## rocksalt RbF in Fm-3m
LDA results
unit-cell volume: 163.7 Å³
number of atoms in the cell: 8

## monoclinic Cu3Ba2NaS5 in C2/m
optB86b-vdW results
unit cell volume: 924.0 Å³
number of atoms in the cell: 44

## orthorhombic Al5AgNiRhCo2 in Amm2
r2SCAN results
conventional cell volume (Z = 2): 253.7 Å³
volume per atom: 12.68 Å³

## hexagonal InZnHf4N2 in P-6m2
TM results
cell volume V: 126.8 Å³
number of atoms in the cell: 8
volume per atom: 15.85 Å³

## orthorhombic AlIn2La6Ge in F222
r2SCAN+SOC results
cell volume: 1221 Å³
number of formula units Z: 4

## BaCr3O4 in Cmmm
PET-OMat-S (machine-learned potential) results
remark: not the ground state
cell volume V: 265.4 Å³
number of formula units Z: 2

## Zn2TiSnO6 in R3
SevenNet-l3i5+D3(BJ) (machine-learned potential) results
unit-cell volume (hexagonal axes, 30 atoms): 328.3 Å³
volume per atom: 10.94 Å³

## MnFe6Pt in Pmm2
MACE-MPA-0 (machine-learned potential) results
unit-cell volume: 100.2 Å³
number of formula units Z: 1
volume per atom: 12.53 Å³

## tetragonal Sc2AlN3 in I4/mmm
r2SCAN results
volume of the unit cell (Z = 2): 126.6 Å³

## rhombohedral LuGaO3 in R3m
SCAN results
unit cell volume (hexagonal axes): 188.7 Å³
number of atoms in the cell: 15

## hexagonal SiGe in P63mc
GFN1-xTB (tight binding) results
volume of the conventional unit cell (12 atoms): 277.4 Å³

## orthorhombic InBiO3 in Pnma
HSE06 results
cell volume V: 273.9 Å³
number of formula units Z: 4

## CrTi3C2N2 in P3m1
PBEsol results
volume of the conventional unit cell (8 atoms): 75.76 Å³
volume per atom: 9.469 Å³

## monoclinic CrRbCl3 in C2/c
r2SCAN+rVV10 results
cell volume: 513.2 Å³
number of atoms in the cell: 20

## hexagonal CuAg2LiSe2 in P-6m2
PBEsol results
unit-cell volume: 97.85 Å³
number of formula units Z: 1
volume per atom: 16.31 Å³

## Rb3NbO4 in I4/mmm
MACE-MPA-0 (machine-learned potential) results
unit-cell volume: 301.8 Å³
number of atoms in the cell: 16